Calculated properties

Crystal	Space group	Theory	Remark	Result	experiment
CaUI6	C2/c	r2SCAN+rVV10	-	energy above the convex hull 0.0 meV atom⁻¹; cohesive energy per atom 3.48 eV per atom; theoretical density 4.95 g cm⁻³; heat of formation with spin-orbit effects included -1.350 eV per atom	-
Ca3ZnON2	P4/mmm	r2SCAN meta-GGA	-	energy above the convex hull 11 meV atom⁻¹; cohesive energy per atom 4.41 eV per atom; theoretical density 3.57 g cm⁻³	-
LiTl2YBr6	P21/c	r2SCAN+rVV10	-	energy above the convex hull 16 meV atom⁻¹; cohesive energy per atom 3.56 eV per atom; theoretical density 5.37 g cm⁻³; heat of formation with spin-orbit effects included -1.561 eV per atom	-
C9H6Cl4N4O2	P-1	r2SCAN+rVV10	-	energy above the convex hull 193 meV atom⁻¹; cohesive energy per atom 4.81 eV per atom; theoretical density 1.92 g cm⁻³	-
HfZr2N4	Cmcm	r2SCAN meta-GGA	-	energy above the convex hull 59 meV atom⁻¹; cohesive energy per atom 7.04 eV per atom; theoretical density 8.14 g cm⁻³; heat of formation with spin-orbit effects included -1.770 eV per atom	-
CsTbP4O12	P21	r2SCAN meta-GGA	4f levels left out	energy above the convex hull 0.0 meV atom⁻¹; theoretical density 3.68 g cm⁻³	-
C6HOF5	P21/c	r2SCAN+rVV10	-	energy above the convex hull 333 meV atom⁻¹; cohesive energy per atom 5.17 eV per atom; theoretical density 2.18 g cm⁻³	-
ZnInVF6	C2	r2SCAN+U	-	energy above the convex hull 49 meV atom⁻¹; theoretical density 3.92 g cm⁻³	-
C13H11ClN2OPt	P-1	r2SCAN+rVV10	-	energy above the convex hull 228 meV atom⁻¹; cohesive energy per atom 5.13 eV per atom; theoretical density 2.56 g cm⁻³; heat of formation with spin-orbit effects included -0.102 eV per atom	-
Ag2Cr2O7	C2/m	r2SCAN meta-GGA	-	energy above the convex hull 0.0 meV atom⁻¹; cohesive energy per atom 4.35 eV per atom; theoretical density 4.53 g cm⁻³	Ag2Cr2O7 (P-1): density = 4.77 g/cm³
C10H8O6Pb	C2/c	r2SCAN+rVV10	-	energy above the convex hull 173 meV atom⁻¹; cohesive energy per atom 5.19 eV per atom; theoretical density 2.99 g cm⁻³; heat of formation with spin-orbit effects included -0.535 eV per atom	-
HgFe(SCN)4	I-4	r2SCAN meta-GGA	-	energy above the convex hull 298 meV atom⁻¹; cohesive energy per atom 4.61 eV per atom; theoretical density 2.87 g cm⁻³; heat of formation with spin-orbit effects included 0.147 eV per atom	-
Y3SI7	P3m1	r2SCAN+rVV10	-	energy above the convex hull 28 meV atom⁻¹; cohesive energy per atom 4.11 eV per atom; theoretical density 4.57 g cm⁻³; heat of formation with spin-orbit effects included -1.704 eV per atom	-
Ca2YPaN4	P2/m	r2SCAN meta-GGA	-	energy above the convex hull 11 meV atom⁻¹; cohesive energy per atom 5.96 eV per atom; theoretical density 6.23 g cm⁻³; heat of formation with spin-orbit effects included -1.749 eV per atom	-
Ba2AgP2	C2/m	r2SCAN+rVV10	-	energy above the convex hull 50 meV atom⁻¹; cohesive energy per atom 3.93 eV per atom; theoretical density 5.36 g cm⁻³	-
C6H4Cl8N2P4	P21/c	r2SCAN+rVV10	-	energy above the convex hull 158 meV atom⁻¹; cohesive energy per atom 4.14 eV per atom; theoretical density 1.94 g cm⁻³	-
Ag5PS4Cl2	Amm2	r2SCAN meta-GGA	-	energy above the convex hull 0.0 meV atom⁻¹; cohesive energy per atom 3.08 eV per atom; theoretical density 4.94 g cm⁻³	-
LaBiS3	P21/m	r2SCAN+rVV10	-	energy above the convex hull 45 meV atom⁻¹; cohesive energy per atom 4.66 eV per atom; theoretical density 5.68 g cm⁻³; heat of formation with spin-orbit effects included -1.393 eV per atom	-
RbPu(SO4)2	P2/c	r2SCAN meta-GGA	-	energy above the convex hull 0.0 meV atom⁻¹; cohesive energy per atom 4.89 eV per atom; theoretical density 4.66 g cm⁻³; heat of formation with spin-orbit effects included -2.162 eV per atom	-
ZnCoGeO4	P4122	r2SCAN+U	-	energy above the convex hull 0.0 meV atom⁻¹; theoretical density 5.96 g cm⁻³	-
MgIn2N2	R-3m	r2SCAN meta-GGA	-	energy above the convex hull 12 meV atom⁻¹; cohesive energy per atom 3.57 eV per atom; theoretical density 6.43 g cm⁻³	-
InRhPuO6	P-31c	r2SCAN meta-GGA	-	energy above the convex hull 99 meV atom⁻¹; cohesive energy per atom 5.05 eV per atom; theoretical density 8.30 g cm⁻³; heat of formation with spin-orbit effects included -1.962 eV per atom	-
TaP4S4Cl5	P-1	r2SCAN+rVV10	-	energy above the convex hull 7 meV atom⁻¹; cohesive energy per atom 3.76 eV per atom; theoretical density 2.88 g cm⁻³; heat of formation with spin-orbit effects included -0.806 eV per atom	-
Hf3ZrO8	P-1	r2SCAN meta-GGA	-	energy above the convex hull 0.0 meV atom⁻¹; cohesive energy per atom 7.75 eV per atom; theoretical density 9.00 g cm⁻³; heat of formation with spin-orbit effects included -3.783 eV per atom	-
KTl2CrBr6	R-3	r2SCAN+U+rVV10	-	energy above the convex hull 33 meV atom⁻¹; theoretical density 5.07 g cm⁻³; heat of formation with spin-orbit effects included -1.113 eV per atom	-
CsIn5Te8	C2/m	r2SCAN+rVV10	-	energy above the convex hull 26 meV atom⁻¹; cohesive energy per atom 2.97 eV per atom; theoretical density 5.89 g cm⁻³; heat of formation with spin-orbit effects included -0.534 eV per atom	-
Sr2NiWO6	I4/m	r2SCAN+U	-	energy above the convex hull 0.0 meV atom⁻¹; theoretical density 6.94 g cm⁻³	Sr2NiWO6 (tetragonal double perovskite, I4/m): density = 6.97 g/cm³ (powder, nanostructure, 292 K, X-ray density, nanocrystalline, 49 nm crystallites, XRD Rietveld refinement)
ZnPuO4	Pnc2	r2SCAN meta-GGA	-	energy above the convex hull 64 meV atom⁻¹; cohesive energy per atom 4.96 eV per atom; theoretical density 8.11 g cm⁻³; heat of formation with spin-orbit effects included -2.352 eV per atom	-
Sr2FeH6	Fm-3m	r2SCAN meta-GGA	-	energy above the convex hull 0.0 meV atom⁻¹; cohesive energy per atom 3.05 eV per atom; theoretical density 3.88 g cm⁻³	-
Mg14CdZnO16	P4/mmm	r2SCAN meta-GGA	-	energy above the convex hull 37 meV atom⁻¹; cohesive energy per atom 4.99 eV per atom; theoretical density 4.17 g cm⁻³	-
C16H10CdN6S2	P-1	r2SCAN+rVV10	-	energy above the convex hull 286 meV atom⁻¹; cohesive energy per atom 5.14 eV per atom; theoretical density 2.00 g cm⁻³	-
Fe2SbBr8	C2/m	r2SCAN+U+rVV10	-	energy above the convex hull 94 meV atom⁻¹; theoretical density 4.20 g cm⁻³; heat of formation with spin-orbit effects included -0.610 eV per atom	-